First-principles data

| crystal | space group | functional | result |
|---|---|---|---|
| MgAgInSn | F-43m | PET-OMAD-S (machine-learned potential) | unit cell volume 350.7 Å³; number of atoms in the cell 16 |
| Cd3 S4 Zn1 | P-43m | r²SCAN | unit cell volume 190.0 Å³; number of atoms in the cell 8 |
| Al6 As1 N3 P2 | P31m | LDA | unit cell volume 178.5 Å³; number of atoms in the cell 12 |
| Al1 As6 Ga4 In1 | P3m1 | GFN1-xTB (tight binding) | unit cell volume (Z = 1) 285.5 Å³; volume per atom 23.80 Å³ |
| Bi2 Ge1 Te4 | I-4m2 | vdW-DF3-opt1 | unit cell volume (14 atoms) 460.2 Å³ |
| Ge1 Rb2 Se4 Zn1 | I-42m | r²SCAN | unit cell volume 456.5 Å³; number of formula units Z 2 |
| SrAl2S4 (strontium thioaluminate) | I422 | PET-MAD-S 1.6 (machine-learned potential) | unit cell volume 330.5 Å³; number of formula units Z 2; volume per atom 23.61 Å³ |
| Ge1 Hf4 Si3 | P2/m | PET-MAD-S 1.6 (machine-learned potential) | unit cell volume 142.6 Å³; number of atoms in the cell 8; volume per atom 17.83 Å³ |
| Ba2 Rh1 Zn1 | R3m | r2SCAN+rVV10 | unit cell volume (hexagonal axes, Z = 3) 424.9 Å³ |
| tetragonal germanium(IV) sulfide | I-42d | LDA | unit cell volume (Z = 4) 263.6 Å³ |
| Ca1 Pd1 Te1 | F-43m | HSE06 | unit cell volume (12 atoms) 294.4 Å³ |
| Hg2 S1 Se1 | Cm | r²SCAN | unit cell volume 669.9 Å³; number of atoms in the cell 24; volume per atom 27.91 Å³ |
| CaSn3Se4 | Cmmm | r2SCAN-L | unit cell volume (16 atoms) 439.1 Å³ |
| Cd2 Pb3 S4 Se1 | R3m | MACE-MPA-0 (machine-learned potential) | unit cell volume (hexagonal axes, 30 atoms) 748.8 Å³ |
| In2CdF4 | I4/mmm | r²SCAN | unit cell volume 260.7 Å³; number of atoms in the cell 14 |
| Ag3 Ba2 Mg1 Sn4 | P-4m2 | r²SCAN | unit cell volume 273.2 Å³; number of formula units Z 1 |